Compound & Symmetry & Case & Theory & Remark & Surface electron affinity [eV] & lab value \\
\hline
(101̄0)-oriented wurtzite ZnTe surface & P6₃mc, hexagonal & outermost layer ZnTe, subsurface ZnTe, from the bulk band edges & HSE & - & 3.26 & ZnTe (zincblende, F-43m): surface electron affinity = 3.53 eV \\
(100)-oriented half-Heusler LiAlSi surface & - & outermost layer a half-occupied layer of LiAl, subsurface Si, from the bulk band edges & HSE & - & 3.20 & - \\
(010)-oriented Cu₂GeSe₂Te surface & Imm2, orthorhombic & 11.9 Å film & mBEEF & - & 4.59 & - \\
(100)-oriented BaCuV₂O₇ surface & Pnma, orthorhombic & outermost layer Ba, subsurface 2 O, from the bulk band edges & HSE & - & 2.02 & - \\
(202̄1)-oriented hexagonal perovskite BaNiO₃ surface & - & outermost layer a half-occupied layer of Ni, subsurface O, from the bulk band edges & r2SCAN+U & - & 3.75 & - \\
(100)-oriented BaMg₂F₆ surface & P4/mmm, tetragonal & outermost layer Mg₂F₄, subsurface BaF₂, from the bulk band edges & HSE & - & 0.09 & - \\
(011)-oriented Hf₂ZrN₄ surface & Cmcm, orthorhombic & outermost layer N, subsurface N, Hf, N, Zr and Hf, from the bulk band edges & r²SCAN & - & 5.23 & - \\
HfS2 & P21/m & (001) surface, ending in S over Hf, from the bulk band edges & HSE & - & 5.29 & - \\
(010)-oriented Rb₂Se₃ surface & Cmc2₁, orthorhombic & outermost layer Se, subsurface 2 Se, from the bulk band edges & r2SCAN+rVV10 & - & 3.88 & - \\
(001)-oriented ordered In₀.₅Al₀.₅Se surface & C2/c, monoclinic & 17.2 Å film & DFT-LDA & - & 4.23 & - \\
Sr3GaRhO6 & R-3c & (10-11) surface, ending in half a plane of Rh over O, from the bulk band edges & HSE & - & 0.66 & - \\
(010)-oriented Mg₂Pb₂Se₃Te surface & P1, triclinic & 10.4 Å film & r²SCAN & doubtful: the cell's symmetry or starting geometry may have kept it from a lower structure & 3.63 & - \\
(010)-oriented Sr₄Hf₃SnO₁₂ surface & P1̄, triclinic & outermost layer 2 O, subsurface Sr₂HfSnO₂, from the bulk band edges & HSE & - & 1.50 & - \\
Al3O3N & Pnma & (100) surface, ending in half a plane of AlON over Al2O2, AlON and Al2O2, from the bulk band edges & HSE & - & 2.08 & - \\
(101)-oriented weberite-type Pr₃NbO₇ surface & - & outermost layer a half-occupied layer of O, subsurface O and O, from the bulk band edges & r²SCAN & 4f levels left out & 2.99 & - \\
KCu2H3Se2O10 & C2/m & (11-2) surface, ending in half a plane of O over O (out of HO2), KSe (out of KCuHSe2O2), O (out of HO2), half a plane of O and Cu, from the bulk band edges & HSE & - & 4.33 & - \\
(010)-oriented Al₂GeO₅ surface & Cmcm, orthorhombic & outermost layer 2 O, subsurface 2 Al, from the bulk band edges & HSE & - & 3.52 & - \\
MgCd2Se2S & Cmc21 & (110) surface, ending in MgCdSeS over MgCdSeS, from the bulk band edges & r2SCAN+rVV10 & - & 4.36 & - \\
(101)-oriented SnTe surface & Pnma, orthorhombic & outermost layer Sn, subsurface Sn, from the bulk band edges & HSE & - & 3.97 & SnTe (cubic, Fm-3m): surface electron affinity = 4.5 eV (298 K) \\
(111)-oriented ZnTa₂N₄ surface & Fd3̄m, cubic & outermost layer a half-occupied layer of Ta, subsurface Zn, from the bulk band edges & HSE & - & 2.57 & - \\
(110)-oriented Cu₂GaAlSe₄ surface & I4̄, tetragonal & outermost layer CuGaSe₂, subsurface CuAlSe₂, from the bulk band edges & r²SCAN & - & 4.17 & - \\
(010)-oriented CdZn₄Te₄Se surface & Imm2, orthorhombic & outermost layer Te, subsurface Zn and Zn, from the bulk band edges & HSE & - & 3.68 & - \\
MgCd2Te3 & Cc & (101) surface, ending in MgCd2Te3 over MgCd2Te3, from the bulk band edges & r2SCAN+rVV10 & - & 3.97 & - \\
(010)-oriented HoWB₄ surface & Pbam, orthorhombic & outermost layer B, subsurface B and Ho, from the bulk band edges & HSE & 4f levels left out & 4.27 & - \\